Calculated properties

InAlBN3 (P3m1) by PET-OMat-S (machine-learned potential) -> cell volume V (12 atoms) 129.3 Å³
K2Na2Pb2P3N (Fmm2) by PBE -> cell volume V (Z = 4) 1181 Å³, volume per atom 29.52 Å³
Zr$_2$Cu$_2$GeSi (I4mm) by r2SCAN -> cell volume V 191.4 Å³, number of atoms in the cell 12
τ-MnAl (P4/mmm) by HSE06 (remark: doubtful) -> cell volume V 30.45 Å³, number of atoms in the cell 2
Rb3NaAu2Sb2 (Pm) by r2SCAN -> cell volume V (8 atoms) 280.0 Å³, volume per atom 35.00 Å³
In$_4$S$_4$TeSe (Imm2) by r2SCAN -> cell volume V 634.9 Å³, number of formula units Z 2, volume per atom 31.75 Å³
Ti2WO6 (Cmmm) by r2SCAN+U -> cell volume V 390.2 Å³, number of formula units Z 4
ZrCuSn (P63mc) by PBEsol -> cell volume V (6 atoms) 109.6 Å³, volume per atom 18.26 Å³
bcc niobium by BEEF-vdW -> cell volume V (2 atoms) 36.41 Å³
NaPmMgBr6 (P-31c) by r2SCAN+rVV10 -> cell volume V (Z = 2) 549.5 Å³
CaLaPd$_5$Sn$_2$ (P4/mmm) by r2SCAN -> cell volume V (Z = 1) 188.1 Å³, volume per atom 20.90 Å³
HfTiO$_4$ (hafnium titanate) (C2/m) by MACE-MPA-0 (machine-learned potential) -> cell volume V 315.2 Å³, number of atoms in the cell 24
Ni$_7$(PO$_4$)$_6$ (P$\bar{1}$) by r2SCAN+U -> cell volume V 393.7 Å³, number of formula units Z 1
ZrV$_2$C (Cmcm) by PET-OMat-S (machine-learned potential) -> cell volume V 207.0 Å³, number of atoms in the cell 16, volume per atom 12.94 Å³
Hf$_4$ReOs$_3$ (Im$\bar{3}$m) by BEEF-vdW -> cell volume V (Z = 2) 278.6 Å³
SrY (Cmmm) by r2SCAN -> cell volume V 163.9 Å³, number of atoms in the cell 4